Computed values

At the DFT (r2SCAN) level, HfTiCSe (P-6m2) shows a calculated band gap with spin-orbit coupling of 0.00 eV.
According to DFT (r2SCAN), Ta2Cr3Fe (R-3m, no. 166) has a calculated band gap with spin-orbit coupling of 0.00 eV.
According to DFT (r2SCAN), Ca2Mg3Pt2In (Cm) has a calculated band gap with spin-orbit coupling of 0.00 eV.
According to hybrid DFT (HSE06), YPt5Sb (P4/mmm, no. 123) has a calculated band gap with spin-orbit coupling of 0.00 eV.